Computed values

Ta₂MnRh in P4/mmm | r2SCAN | magnetisation μ0M 0.48 T | spin polarisation P(EF) 43 %
CoRh₄Ga₅ in P4/mmm | r2SCAN | worst-axis resistivity scaling figure of merit ρ0 × λ 29.6 ×10⁻¹⁶ Ω m² | transport spin polarization 9 %
α-magnesium sulfate, at a temperature of 300 K | r2SCAN | phononic part of the thermal conductivity for heat flow along the crystallographic a axis 13 W/m·K | LTC along the b-axis 7.9 W/m·K | κ_lat (c axis) 7.1 W/m·K
Fr₂KMn₂F₇ in I4/mmm | r2SCAN+U | Vzz(Fr) 7.80 ×10²¹ V/m² | EFG asymmetry parameter η at the Fr site 0.00 | Vzz(K) 0.038 ×10²¹ V/m² | EFG asymmetry parameter η at the K site 0.05 | K quadrupolar coupling constant CQ (absolute value) 0.056 MHz | max. NQR freq. (K) 0.028 MHz
Sr₄Bi₂O₉ in P2₁/c, substitutional fluorine on the oxygen site, 4e site (0.09, 0.21, 0.55), in equilibrium with the decomposition products of the host | r2SCAN with HSE06 band edges | formation energy at the VBM for charge state +1 -1.38 eV
Sc₃FeZn₂ in P4/mmm | r2SCAN | 3d orbital population per Sc atom (occupied states) 2.1 | scandium 3d band centre (filled states only, Fermi level at zero) -1.46 eV | 3d orbital population per Fe atom (occupied states) 6.8 | iron 3d band centre (filled states only, Fermi level at zero) -1.97 eV | 3d orbital population per Zn atom (occupied states) 9.9 | zinc 3d band centre (filled states only, Fermi level at zero) -7.20 eV
LaPdZnGe₂ in I4̄m2 | PET-MAD-S 1.6 (machine-learned potential) | lowest optical phonon frequency at Γ (imaginary shown as negative) 29.04 cm⁻¹
Cu₂HgPbSe₂Te₂ in C2 | PBEsol | N(E) within ~0.2 eV of EF 0.267 states/eV per atom
In2TeSe4 in C2/m, (20-1) surface | r2SCAN+rVV10 | E_vac − E_VBM 5.28 eV
Rb₂Mo₃Tc₃Sb₃Se₃ in Pm, spin-restricted | r2SCAN+rVV10 | formation enthalpy -0.47 eV/atom
C₂As₂F₁₂N₂Te₄ in P2₁/c, under 2 GPa | r2SCAN0 | computed Eg (direct) 2.881 eV
InB₄NAs₄ in R3m | GFN1-xTB (tight binding) (remark: without LO-TO splitting) | maximum zone-center phonon frequency (no LO-TO splitting) 883 cm⁻¹